Calculated properties

formula, symmetry, case, functional, remark, result
monoclinic CaAgScTe3, C2/m, -, HSE06, -, theoretical band gap 0.7 eV
orthorhombic Li3ReH6, Cmc21, -, r2SCAN shifted to the HSE06 gap, -, refractive index at 589 nm (along a) 2.28; refractive index at 589 nm (along b) 2.31; refractive index at 589 nm (along c) 2.39
PbBi6O4(PO4)4, P-1, electrons, r2SCAN + SOC, -, highest power factor over relaxation time (300 K) 7.0 ×10¹⁰ W/(m K² s); highest power factor over relaxation time (600 K) 11 ×10¹⁰ W/(m K² s); highest power factor over relaxation time (900 K) 11 ×10¹⁰ W/(m K² s)
tetragonal Ba2NiPd3Sb4, P-4m2, -, r2SCAN, -, resistivity times mean free path along worst axis 76.6 ×10⁻¹⁶ Ω m²
orthorhombic KBaPO4, Pnma, free carriers (electrons), HSE06 + SOC, -, highest power factor over relaxation time (300 K) 2.9 ×10¹⁰ W/(m K² s); highest power factor over relaxation time (600 K) 7.9 ×10¹⁰ W/(m K² s); highest power factor over relaxation time (900 K) 14 ×10¹⁰ W/(m K² s)
tetragonal BaPtIn2Sn, I4mm, -, r2SCAN, -, mean Bader charge (Ba) 1.27 e; mean Bader charge (Pt) -1.34 e; mean Bader charge (In) 0.27 e; mean Bader charge (Sn) -0.46 e
tetragonal CrNb4, I4/m, -, vdW-DF3-opt2, -, theoretical band gap 0.0 eV
rhombohedral Ba3CoScO6, R-3c, 600 K, r2SCAN+U, -, lattice thermal conductivity 3.8 W/(m K); isotopically pure lattice thermal conductivity 3.8 W/(m K); lattice thermal conductivity in 100 nm grains 3.1 W/(m K); lattice thermal diffusivity 1.4 mm²/s; isochoric heat capacity 2.65 MJ/(m³ K); heat capacity weighted anharmonic linewidth percent of frequency 3.7
orthorhombic TaRuP, Pnma, -, r2SCAN, -, bulk modulus 285 GPa
cubic Sm2Ir2O7, Fd-3m, -, r2SCAN, -, density 9.69 g/cm³; energy above competing phases -16 meV/atom; states at Fermi level 0.27 per eV per atom
ZnSe(110)/ZnSiAs2(110) heterointerface, -, -, HSE06, not checked against measurements, valence offset (film less substrate) -0.92 eV; conduction offset (film less substrate) -0.27 eV
P213 RuSi(110) on F-43m GaAs(110), -, -, r2SCAN+rVV10, -, work of separation 1.85 J/m²; shortest distance across 2.34 Å; interface dipole 0.66 eV
trigonal BaSbAsO6, P312, 4 GPa, HSE06+BSE, -, binding energy of the lowest direct exciton 0.662 eV; refractive index at 589 nm with excitons 1.920
tetragonal Fe4Ir, I4/m, "(110) slab, top layer Fe, then Fe and Ir", r2SCAN, -, tensile surface stress averaged over directions 1.7 N/m
RbCd3ZnPAs2, Pmm2, on the lattice of RbMg3ZnPAs2, HSE06, -, theoretical smallest direct gap 0.899 eV
orthorhombic GdIrGe, Pnma, -, r2SCAN, -, formation energy -0.9 eV/atom